Simulation summary

Formula  Symmetry  Functional  Remark  Result
Ni₆Tl₂Tm₃  No. 229  DFT (PBE)  -  volume of the conventional unit cell (Z = 4) 759.4 Å³
Ba₄OSe₃  No. 221  DFT (PBE)  -  volume of the conventional unit cell 271.3 Å³; number of formula units Z 1
CdInIrRh  No. 216  PET-OMat-S (machine-learned potential)  -  volume of the conventional unit cell (Z = 4) 271.6 Å³
Ga₂Pt₂ScSr  No. 164  vdW-DF2  -  volume of the conventional unit cell 135.2 Å³; number of formula units Z 1
AgCrP2S6  P2/c  r2SCAN+rVV10  not the ground state  volume of the conventional unit cell (20 atoms) 407.6 Å³
In₃La₃Si  No. 44  PET-OMat-S (machine-learned potential)  -  volume of the conventional unit cell (Z = 2) 417.8 Å³; volume per atom 29.84 Å³
CaC2-type C₂La  -  PET-OMATPES (a learned potential that was trained on r2SCAN), at its own relaxed structure and not DFT's  -  volume of the conventional unit cell (6 atoms) 102.4 Å³
OTiY  No. 129  DFT (r2SCAN)  -  volume of the conventional unit cell (Z = 2) 92.32 Å³